crystal	symmetry	system	functional	remark	result
perovskite lanthanum rhodate	-	electrons in the conduction band	r2SCAN + spin-orbit coupling	The undoped crystal's own electrons and holes change the coefficient by 10 μV/K or more up to 10¹⁸ per cm³ at 600 K and up to 10¹⁹ at 900 K, and the second set's often at heavier doping and lower temperature too. Those values hang on the gap, and on giving electrons and holes the same relaxation time. r2SCAN usually makes a gap too narrow. HSE06 gives these bands a gap of 2.12 eV	S at carrier concentration 1e+18 cm⁻³ and T = 900 K -286 μV/K; S at carrier concentration 1e+19 cm⁻³ and T = 900 K -512 μV/K; S at carrier concentration 1e+20 cm⁻³ and T = 900 K -450 μV/K; S at carrier concentration 1e+21 cm⁻³ and T = 900 K -255 μV/K
Sr5Te4S	I4/mmm	p-type transport	HSE06 + spin-orbit coupling	-	S at carrier concentration 1e+18 cm⁻³ and T = 900 K 577 μV/K; S at carrier concentration 1e+19 cm⁻³ and T = 900 K 381 μV/K; S at carrier concentration 1e+20 cm⁻³ and T = 900 K 200 μV/K; S at carrier concentration 1e+21 cm⁻³ and T = 900 K 75 μV/K
Rb2(H3PO4)(SeO4)	Pc	electrons in the conduction band	r2SCAN + spin-orbit coupling	-	S at carrier concentration 1e+18 cm⁻³ and T = 900 K -587 μV/K; S at carrier concentration 1e+19 cm⁻³ and T = 900 K -389 μV/K; S at carrier concentration 1e+20 cm⁻³ and T = 900 K -200 μV/K; S at carrier concentration 1e+21 cm⁻³ and T = 900 K -50 μV/K
Hf3TiO8	P-1	holes	r2SCAN + spin-orbit coupling	-	S at carrier concentration 1e+18 cm⁻³ and T = 900 K 794 μV/K; S at carrier concentration 1e+19 cm⁻³ and T = 900 K 596 μV/K; S at carrier concentration 1e+20 cm⁻³ and T = 900 K 398 μV/K; S at carrier concentration 1e+21 cm⁻³ and T = 900 K 201 μV/K
CaSc2S4	Pnma	electrons	r2SCAN + spin-orbit coupling	-	S at carrier concentration 1e+18 cm⁻³ and T = 900 K -630 μV/K; S at carrier concentration 1e+19 cm⁻³ and T = 900 K -432 μV/K; S at carrier concentration 1e+20 cm⁻³ and T = 900 K -243 μV/K; S at carrier concentration 1e+21 cm⁻³ and T = 900 K -109 μV/K
La2GaAlO6	C2/m	electrons in the conduction band	r2SCAN + spin-orbit coupling	-	S at carrier concentration 1e+18 cm⁻³ and T = 900 K -599 μV/K; S at carrier concentration 1e+19 cm⁻³ and T = 900 K -402 μV/K; S at carrier concentration 1e+20 cm⁻³ and T = 900 K -212 μV/K; S at carrier concentration 1e+21 cm⁻³ and T = 900 K -70 μV/K
Sr6Cu(CN2)2N3	P21/c	p-type transport	HSE06 + spin-orbit coupling	The holes are so heavy that they may hop rather than move in bands, which the calculation assumes	S at carrier concentration 1e+18 cm⁻³ and T = 900 K 811 μV/K; S at carrier concentration 1e+19 cm⁻³ and T = 900 K 613 μV/K; S at carrier concentration 1e+20 cm⁻³ and T = 900 K 414 μV/K; S at carrier concentration 1e+21 cm⁻³ and T = 900 K 212 μV/K
Ru2SeS3	P21	p-type transport	r2SCAN + spin-orbit coupling	The undoped crystal's own electrons and holes change the coefficient by 10 μV/K or more up to 10¹⁸ per cm³ at 600 K and up to 10²⁰ at 900 K, and the second set's often at heavier doping and lower temperature too. Those values, of which some even have their sign reversed, hang on the gap, and on giving electrons and holes the same relaxation time. r2SCAN usually makes a gap too narrow. HSE06 gives these bands a gap of 1.45 eV	S at carrier concentration 1e+18 cm⁻³ and T = 900 K -278 μV/K; S at carrier concentration 1e+19 cm⁻³ and T = 900 K 68 μV/K; S at carrier concentration 1e+20 cm⁻³ and T = 900 K 475 μV/K; S at carrier concentration 1e+21 cm⁻³ and T = 900 K 294 μV/K
Bi2MgSe4	R-3m	p-type transport	r2SCAN + spin-orbit coupling	The undoped crystal's own electrons and holes change the coefficient by 10 μV/K or more up to 10¹⁸ per cm³ at 600 K and up to 10¹⁹ at 900 K, and the second set's often at heavier doping and lower temperature too. Those values, of which some even have their sign reversed, hang on the gap, and on giving electrons and holes the same relaxation time. r2SCAN usually makes a gap too narrow. HSE06 gives these bands a gap of 0.51 eV	S at carrier concentration 1e+18 cm⁻³ and T = 900 K -56 μV/K; S at carrier concentration 1e+19 cm⁻³ and T = 900 K 252 μV/K; S at carrier concentration 1e+20 cm⁻³ and T = 900 K 193 μV/K
TaNiP	Pnma	electrons in the conduction band	r2SCAN + spin-orbit coupling	The undoped crystal's own electrons and holes change the coefficient by 10 μV/K or more up to 10²⁰ per cm³ at 300 K, up to 10²¹ at 600 K and up to 10²¹ at 900 K, and the second set's often at heavier doping and lower temperature too. Those values, of which some even have their sign reversed, hang on the overlap, and on giving electrons and holes the same relaxation time. r2SCAN can close a real gap. HSE06 gives these bands no gap	S at carrier concentration 1e+18 cm⁻³ and T = 900 K 5 μV/K; S at carrier concentration 1e+19 cm⁻³ and T = 900 K 4 μV/K; S at carrier concentration 1e+20 cm⁻³ and T = 900 K 0 μV/K; S at carrier concentration 1e+21 cm⁻³ and T = 900 K -38 μV/K
orthorhombic germanium disulfide	Fdd2	electrons in the conduction band	r2SCAN + spin-orbit coupling	-	S at carrier concentration 1e+18 cm⁻³ and T = 900 K -741 μV/K; S at carrier concentration 1e+19 cm⁻³ and T = 900 K -542 μV/K; S at carrier concentration 1e+20 cm⁻³ and T = 900 K -344 μV/K; S at carrier concentration 1e+21 cm⁻³ and T = 900 K -153 μV/K
zincblende zinc sulfide	F-43m	electrons in the conduction band	r2SCAN + spin-orbit coupling	-	S at carrier concentration 1e+18 cm⁻³ and T = 900 K -432 μV/K; S at carrier concentration 1e+19 cm⁻³ and T = 900 K -240 μV/K; S at carrier concentration 1e+20 cm⁻³ and T = 900 K -89 μV/K
BiSbTe3	R3m	holes	r2SCAN + spin-orbit coupling	The undoped crystal's own electrons and holes change the coefficient by 10 μV/K or more up to 10¹⁹ per cm³ at 300 K, up to 10²⁰ at 600 K and up to 10²⁰ at 900 K, and the second set's often at heavier doping and lower temperature too. Those values hang on the gap, and on giving electrons and holes the same relaxation time. r2SCAN usually makes a gap too narrow. HSE06 gives these bands a gap of 0.06 eV	S at carrier concentration 1e+18 cm⁻³ and T = 900 K 21 μV/K; S at carrier concentration 1e+19 cm⁻³ and T = 900 K 38 μV/K; S at carrier concentration 1e+20 cm⁻³ and T = 900 K 146 μV/K; S at carrier concentration 1e+21 cm⁻³ and T = 900 K 109 μV/K
BaSi (barium monosilicide)	Cmcm	p-type transport	r2SCAN + spin-orbit coupling	The undoped crystal's own electrons and holes change the coefficient by 10 μV/K or more up to 10²⁰ per cm³ at 300 K, up to 10²⁰ at 600 K and up to 10²¹ at 900 K, and the second set's often at heavier doping and lower temperature too. Those values, of which some even have their sign reversed, hang on the overlap, and on giving electrons and holes the same relaxation time. r2SCAN can close a real gap. HSE06 gives these bands no gap	S at carrier concentration 1e+18 cm⁻³ and T = 900 K -7 μV/K; S at carrier concentration 1e+19 cm⁻³ and T = 900 K -6 μV/K; S at carrier concentration 1e+20 cm⁻³ and T = 900 K -3 μV/K; S at carrier concentration 1e+21 cm⁻³ and T = 900 K 20 μV/K
Ba2SrTeO6	R-3	electrons	r2SCAN + spin-orbit coupling	-	S at carrier concentration 1e+18 cm⁻³ and T = 900 K -555 μV/K; S at carrier concentration 1e+19 cm⁻³ and T = 900 K -358 μV/K; S at carrier concentration 1e+20 cm⁻³ and T = 900 K -180 μV/K; S at carrier concentration 1e+21 cm⁻³ and T = 900 K -95 μV/K
BaLaAgSeS2	Cmcm	electrons in the conduction band	HSE06 + spin-orbit coupling	-	S at carrier concentration 1e+18 cm⁻³ and T = 900 K -616 μV/K; S at carrier concentration 1e+19 cm⁻³ and T = 900 K -418 μV/K; S at carrier concentration 1e+20 cm⁻³ and T = 900 K -226 μV/K; S at carrier concentration 1e+21 cm⁻³ and T = 900 K -75 μV/K
HgAs2	P-3m1	electrons in the conduction band	r2SCAN + spin-orbit coupling	The undoped crystal's own electrons and holes change the coefficient by 10 μV/K or more up to 10¹⁸ per cm³ at 300 K, up to 10¹⁹ at 600 K and up to 10²⁰ at 900 K, and the second set's often at heavier doping and lower temperature too. Those values hang on the gap, and on giving electrons and holes the same relaxation time. r2SCAN usually makes a gap too narrow. HSE06 gives these bands a gap of 0.26 eV	S at carrier concentration 1e+18 cm⁻³ and T = 900 K -82 μV/K; S at carrier concentration 1e+19 cm⁻³ and T = 900 K -118 μV/K; S at carrier concentration 1e+20 cm⁻³ and T = 900 K -210 μV/K; S at carrier concentration 1e+21 cm⁻³ and T = 900 K -98 μV/K
SrBiF7	P21/m	electrons	r2SCAN + spin-orbit coupling	-	S at carrier concentration 1e+18 cm⁻³ and T = 900 K -633 μV/K; S at carrier concentration 1e+19 cm⁻³ and T = 900 K -435 μV/K; S at carrier concentration 1e+20 cm⁻³ and T = 900 K -243 μV/K; S at carrier concentration 1e+21 cm⁻³ and T = 900 K -81 μV/K
Ca3HfZr2N6	C2/m	holes	r2SCAN + spin-orbit coupling	The undoped crystal's own electrons and holes change the coefficient by 10 μV/K or more up to 10¹⁸ per cm³ at 900 K, and the second set's often at heavier doping and lower temperature too. Those values hang on the gap, and on giving electrons and holes the same relaxation time. r2SCAN usually makes a gap too narrow. HSE06 gives these bands a gap of 1.38 eV	S at carrier concentration 1e+18 cm⁻³ and T = 900 K 224 μV/K; S at carrier concentration 1e+19 cm⁻³ and T = 900 K 430 μV/K; S at carrier concentration 1e+20 cm⁻³ and T = 900 K 251 μV/K; S at carrier concentration 1e+21 cm⁻³ and T = 900 K 117 μV/K
AgSn2As3	Cc	p-type transport	HSE06 + spin-orbit coupling	-	S at carrier concentration 1e+18 cm⁻³ and T = 900 K -51 μV/K; S at carrier concentration 1e+19 cm⁻³ and T = 900 K -1 μV/K; S at carrier concentration 1e+20 cm⁻³ and T = 900 K 150 μV/K; S at carrier concentration 1e+21 cm⁻³ and T = 900 K 72 μV/K
Bi2ZnO4	C2/m	electrons in the conduction band	HSE06 + spin-orbit coupling	-	S at carrier concentration 1e+18 cm⁻³ and T = 900 K -614 μV/K; S at carrier concentration 1e+19 cm⁻³ and T = 900 K -416 μV/K; S at carrier concentration 1e+20 cm⁻³ and T = 900 K -226 μV/K; S at carrier concentration 1e+21 cm⁻³ and T = 900 K -84 μV/K
orthorhombic Y2TiO5	Pnma	holes	HSE06 + spin-orbit coupling	-	S at carrier concentration 1e+18 cm⁻³ and T = 900 K 781 μV/K; S at carrier concentration 1e+19 cm⁻³ and T = 900 K 583 μV/K; S at carrier concentration 1e+20 cm⁻³ and T = 900 K 384 μV/K; S at carrier concentration 1e+21 cm⁻³ and T = 900 K 186 μV/K
L12 ZrPt3	Pm-3m	electrons in the conduction band	r2SCAN + spin-orbit coupling	The undoped crystal's own electrons and holes change the coefficient by 10 μV/K or more up to 10²¹ per cm³ at 300 K, up to 10²¹ at 600 K and up to 10²¹ at 900 K, and the second set's often at heavier doping and lower temperature too. Those values hang on the overlap, and on giving electrons and holes the same relaxation time. HSE06 gives these bands no gap	S at carrier concentration 1e+18 cm⁻³ and T = 900 K -24 μV/K; S at carrier concentration 1e+19 cm⁻³ and T = 900 K -24 μV/K; S at carrier concentration 1e+20 cm⁻³ and T = 900 K -26 μV/K; S at carrier concentration 1e+21 cm⁻³ and T = 900 K -40 μV/K
Na3AlP2	Ibam	electrons in the conduction band	HSE06 + spin-orbit coupling	-	S at carrier concentration 1e+18 cm⁻³ and T = 900 K -633 μV/K; S at carrier concentration 1e+19 cm⁻³ and T = 900 K -435 μV/K; S at carrier concentration 1e+20 cm⁻³ and T = 900 K -245 μV/K; S at carrier concentration 1e+21 cm⁻³ and T = 900 K -94 μV/K